{"compound": "Li3MgCo4O8", "space_group": "R-3m, No. 166", "method": "r2SCAN+U", "D_calc [g/cm³]": 5.03, "energy relative to competing phases [meV per atom]": 23}
{"compound": "Sc4O", "space_group": "Pm-3m, No. 221", "method": "DFT (PBE)", "D_calc [g/cm³]": 3.43, "energy relative to competing phases [meV per atom]": 83, "cohesive energy [eV atom⁻¹]": 5.02, "density of states at the Fermi level [per eV per atom]": 1.49}
{"compound": "Cs2AuI7", "space_group": "I4/mmm, No. 139", "method": "r2SCAN meta-GGA", "D_calc [g/cm³]": 4.62, "energy relative to competing phases [meV per atom]": 18, "cohesive energy [eV atom⁻¹]": 2.15}
{"compound": "YNb4N5", "space_group": "R-3m, No. 166", "system": "no spin", "method": "r2SCAN meta-GGA", "D_calc [g/cm³]": 7.80, "cohesive energy [eV atom⁻¹]": 6.79, "density of states at the Fermi level [per eV per atom]": 0.09}
{"compound": "KNi3TlS2", "space_group": "R-3m, No. 166", "method": "r2SCAN meta-GGA", "D_calc [g/cm³]": 5.39, "energy relative to competing phases [meV per atom]": 62, "cohesive energy [eV atom⁻¹]": 3.76, "density of states at the Fermi level [per eV per atom]": 0.32}
{"compound": "KBOS", "space_group": "P-6, No. 174", "method": "DFT-LDA", "D_calc [g/cm³]": 1.88}
{"compound": "ZnNi4O5", "space_group": "I4/m, No. 87", "method": "r2SCAN meta-GGA", "D_calc [g/cm³]": 6.89, "energy relative to competing phases [meV per atom]": 25, "cohesive energy [eV atom⁻¹]": 4.66}
{"compound": "HgB2O3F2", "space_group": "Cmc21, No. 36", "method": "r2SCAN+rVV10", "D_calc [g/cm³]": 6.26, "energy relative to competing phases [meV per atom]": 4, "cohesive energy [eV atom⁻¹]": 5.20}
{"compound": "GdFeO3-type YVO3", "method": "r2SCAN meta-GGA", "D_calc [g/cm³]": 5.59, "energy relative to competing phases [meV per atom]": -44, "cohesive energy [eV atom⁻¹]": 6.77}
{"compound": "Mn2O3", "space_group": "Fdd2, No. 43", "method": "r2SCAN+rVV10", "D_calc [g/cm³]": 5.38, "energy relative to competing phases [meV per atom]": 57, "cohesive energy [eV atom⁻¹]": 5.16, "experiment": "Mn2O3 (Ia-3): density 4.82 g/cm³ (specific gravity), cohesive energy 2267.9 kJ/mol (enthalpy of atomisation at 298 K)"}
{"compound": "AlAsO4", "space_group": "P21212", "method": "r2SCAN meta-GGA", "D_calc [g/cm³]": 5.22, "energy relative to competing phases [meV per atom]": 62, "cohesive energy [eV atom⁻¹]": 5.08, "experiment": "AlAsO4 (alarsite, P3121): density 3.32 g/cm³"}
{"compound": "Zr5Os", "space_group": "C2/m, No. 12", "method": "r2SCAN+rVV10", "D_calc [g/cm³]": 8.51, "energy relative to competing phases [meV per atom]": 39, "cohesive energy [eV atom⁻¹]": 6.58, "density of states at the Fermi level [per eV per atom]": 1.16}
{"compound": "PrAlSi", "space_group": "I41md", "method": "DFT (PBE)", "D_calc [g/cm³]": 4.91, "energy relative to competing phases [meV per atom]": -80, "density of states at the Fermi level [per eV per atom]": 0.07}
{"compound": "grumiplucite (Bi2HgS4)", "method": "r2SCAN+rVV10", "D_calc [g/cm³]": 6.99, "energy relative to competing phases [meV per atom]": -11, "cohesive energy [eV atom⁻¹]": 3.00, "experiment": "density 7 g/cm³ (grumiplucite, calculated from X-ray cell)"}
{"compound": "La11Hg3N5", "space_group": "Amm2", "method": "r2SCAN meta-GGA", "D_calc [g/cm³]": 7.64, "cohesive energy [eV atom⁻¹]": 4.61, "density of states at the Fermi level [per eV per atom]": 0.68}
{"compound": "LuOBr", "space_group": "P4/nmm, No. 129", "method": "r2SCAN+D4", "D_calc [g/cm³]": 7.59, "energy relative to competing phases [meV per atom]": 16}